Calculated properties

V<sub>2</sub>Pd<sub>9</sub>Pt (P4/mmm); r2SCAN; nearest neighbours (V–Pd) 2.66 Å; nearest neighbours (Pd–Pd) 2.72 Å; nearest neighbours (Pd–Pt) 2.74 Å
PdPt<sub>2</sub>As (Cmcm); r2SCAN; nearest neighbours (Pd–As) 2.42 Å; nearest neighbours (Pt–As) 2.43 Å
Sr2Ag2NiO2Se2 (I4/mmm); r2SCAN; nearest neighbours (Ni–O) 2.05 Å; nearest neighbours (Sr–O) 2.58 Å; nearest neighbours (Ag–Se) 2.77 Å
SrMgPd (Pnma); r2SCAN; nearest neighbours (Mg–Pd) 2.77 Å; nearest neighbours (Sr–Pd) 3.21 Å
Y<sub>3</sub>RhPt<sub>8</sub> (R3m); r2SCAN; nearest neighbours (Pt–Pt) 2.65 Å; nearest neighbours (Rh–Pt) 2.86 Å; nearest neighbours (Y–Pt) 2.95 Å
Ti<sub>2</sub>GeN (R-3m); r2SCAN; nearest neighbours (Ti–N) 2.08 Å; nearest neighbours (Ti–Ge) 2.75 Å
CuP<sub>2</sub>TeO<sub>8</sub> (P2<sub>1</sub>/m); r²SCAN+U; nearest neighbours (P–O) 1.50 Å; nearest neighbours (Cu–O) 1.87 Å; nearest neighbours (Te–O) 1.90 Å
Ti20Si12C (P2/m); r2SCAN; nearest neighbours (Ti–C) 2.17 Å; nearest neighbours (Ti–Si) 2.56 Å; nearest neighbours (Ti–Ti) 2.56 Å